First-principles data

Q: What does r²SCAN+rVV10 give for amorphous Sb10Se90?
A: The density is 4.442 g/cm³, the elastic modulus is 13.296 GPa and the average distance between bonded atoms is 2.446 Å.

Task: estimate the r²SCAN result for TaZr3C4 (R-3m).
Answer: density 8.33 g/cm³, decomposition energy (negative if stable) 12 meV atom⁻¹, atomisation energy per atom 7.88 eV per atom and total DOS at the Fermi energy 0.23 per eV per atom

Task: estimate the r²SCAN result for K2Ba10SbB6O18I (I4/mcm).
Answer: density 4.78 g/cm³, decomposition energy (negative if stable) 36 meV atom⁻¹ and atomisation energy per atom 5.77 eV per atom

Q: What does r²SCAN+rVV10 give for PbLa2Se (I41/amd)?
A: The density is 7.23 g/cm³, the decomposition energy (negative if stable) is 1 meV atom⁻¹, the atomisation energy per atom is 5.10 eV per atom and the total DOS at the Fermi energy is 0.21 per eV per atom.

Q: What does r²SCAN give for Mn23Ho6 (Fm-3m)?
A: The density is 7.35 g/cm³, the decomposition energy (negative if stable) is -35 meV atom⁻¹ and the total DOS at the Fermi energy is 0.43 per eV per atom.

Q: What does r²SCAN+rVV10 give for IrRuO5 (P4/nmm)?
A: The density is 6.82 g/cm³, the decomposition energy (negative if stable) is 313 meV atom⁻¹, the atomisation energy per atom is 4.74 eV per atom and the total DOS at the Fermi energy is 0.24 per eV per atom.

Task: estimate the r²SCAN result for B2O3 (Cc).
Answer: density 3.27 g/cm³, decomposition energy (negative if stable) 114 meV atom⁻¹ and atomisation energy per atom 6.61 eV per atom
As measured, B2O3 (amorphous) has a density of 1812 kg/m³ (298 K). As measured, B2O3 (phase not stated) has a cohesive energy of 754.43 kcal/mol, or 6.5431 eV per atom (single crystal, atomization enthalpy at 298.15 K).

Task: estimate the r²SCAN result for AlGeO3 (P-31m).
Answer: density 4.21 g/cm³, decomposition energy (negative if stable) 19 meV atom⁻¹ and atomisation energy per atom 5.66 eV per atom

Task: estimate the r²SCAN result for Fe5WB2 (I4/mcm).
Answer: density 9.05 g/cm³, decomposition energy (negative if stable) 405 meV atom⁻¹, atomisation energy per atom 5.26 eV per atom and total DOS at the Fermi energy 0.58 per eV per atom

Q: What does r²SCAN+rVV10 give for CoO2H (R3m)?
A: The density is 5.02 g/cm³, the decomposition energy (negative if stable) is 12 meV atom⁻¹ and the atomisation energy per atom is 4.55 eV per atom.
When CoO2H (heterogenite, R-3m) is measured, the density is 4.931 g/cm³ (calculated from X-ray cell).

Task: estimate the r²SCAN+rVV10 result for melt-quenched amorphous Ge18As40Se42 (at.%) (remark: a learned potential made the glass).
Answer: density 4.49 g/cm³

Task: estimate the GGA-PBEsol result for GaPtMgLi (P-3m1).
Answer: density 7.52 g/cm³, decomposition energy (negative if stable) 45 meV atom⁻¹ and total DOS at the Fermi energy 0.38 per eV per atom

Task: estimate the GGA-PBEsol result for NiCo3 (Pm-3m) (at 8 GPa).
Answer: density 9.719 g/cm³, ⟨dNN⟩ 2.423 Å and shortest Ni–X distance (X any atom) 2.423 Å

Q: What does r²SCAN+rVV10 give for Cs6C32Te9 (Pmm2)?
A: The density is 3.90 g/cm³, the atomisation energy per atom is 6.08 eV per atom and the total DOS at the Fermi energy is 0.102 per eV per atom.

Q: What does r²SCAN+rVV10 give for melt-quenched amorphous Ge35As28Se37 (at.%) (remark: a learned potential made the glass)?
A: The density is 4.76 g/cm³.

Q: What does r²SCAN give for SnCu2Li (P63/mmc)?
A: The density is 7.00 g/cm³, the decomposition energy (negative if stable) is 15 meV atom⁻¹, the atomisation energy per atom is 3.34 eV per atom and the total DOS at the Fermi energy is 0.21 per eV per atom.

Q: What does r²SCAN give for GaInSc3N5 (Imm2)?
A: The density is 5.739 g/cm³, the ⟨dNN⟩ is 2.194 Å, the a-axis length is 3.175 Å, the lattice constant b is 4.520 Å, the c-axis lattice parameter is 15.70 Å and the average nearest-neighbor distance at the 6-coordinate Ga site is 2.202 Å.

Q: What does r²SCAN+rVV10 give for amorphous AlSiZrHfOxNy (Al:Si:Zr:Hf = 50:24:14:12, O:N = 91:9) (remark: a learned potential made the glass)?
A: The density is 4.143 g/cm³, the elastic modulus is 120.857 GPa, the average cation coordination is 4.723, the average distance between bonded atoms is 1.880 Å and the ΔEf is -3.064 eV per atom.

Q: What does r²SCAN give for Ni9V2Sc (P4/mmm)?
A: The density is 8.21 g/cm³.

Task: estimate the r²SCAN result for Ag4Lu (I4/m).
Answer: density 10.82 g/cm³, decomposition energy (negative if stable) -15 meV atom⁻¹, atomisation energy per atom 3.36 eV per atom and total DOS at the Fermi energy 0.32 per eV per atom

Q: What does r²SCAN+U give for MoNiO3 (P1)?
A: The density is 6.21 g/cm³ and the decomposition energy (negative if stable) is 103 meV atom⁻¹.

Task: estimate the r²SCAN+U result for SnMnSr2O6 (Fm-3m).
Answer: density 6.10 g/cm³ and decomposition energy (negative if stable) 41 meV atom⁻¹

Task: estimate the r²SCAN result for Ba2Gd2O5 (P4mm).
Answer: density 6.52 g/cm³

Q: What does r²SCAN give for In3GaN4 (Imm2)?
A: The density is 6.973 g/cm³, the ⟨dNN⟩ is 2.069 Å, the a-axis length is 3.635 Å, the lattice constant b is 9.690 Å, the c-axis lattice parameter is 6.359 Å and the average nearest-neighbor distance at the 5-coordinate In site is 2.252 Å.

Q: What does r²SCAN+rVV10 give for melt-quenched amorphous (Ta2O5)0.418(GeO2)0.298(HfO2)0.284 (remark: a learned potential made the glass)?
A: The density is 7.010 g/cm³, the elastic modulus is 85.043 GPa, the average cation coordination is 5.451, the average distance between bonded atoms is 1.954 Å and the ΔEf is -2.884 eV per atom.

Task: estimate the r²SCAN+rVV10 result for In3LaS6 (P21/m).
Answer: density 5.03 g/cm³, decomposition energy (negative if stable) 17 meV atom⁻¹ and atomisation energy per atom 4.27 eV per atom
Experiment gives In3LaS6 (orthorhombic, Pbam) a density of 4.1 g/cm³ (directly measured density).

Task: estimate the r²SCAN result for Mo2CrB2 (P4/mbm).
Answer: density 8.33 g/cm³, decomposition energy (negative if stable) -10 meV atom⁻¹, atomisation energy per atom 5.84 eV per atom and total DOS at the Fermi energy 0.50 per eV per atom

Task: estimate the r²SCAN+rVV10 result for GeSi (Pmma).
Answer: density 3.94 g/cm³, decomposition energy (negative if stable) 9 meV atom⁻¹ and atomisation energy per atom 4.43 eV per atom

Task: estimate the r²SCAN+rVV10 result for amorphous As43Sb18Se39 (remark: a learned potential made the glass).
Answer: density 4.94 g/cm³

Q: What does r²SCAN+U give for NbZr3Cr4F24 (Pm)?
A: The density is 3.13 g/cm³.

Task: estimate the r²SCAN+U result for V2In2O7 (Pnma).
Answer: density 6.15 g/cm³

Q: What does r²SCAN give for Ga3In4Zn (C2/m) (remark: elastically unstable)?
A: The density is 6.90 g/cm³.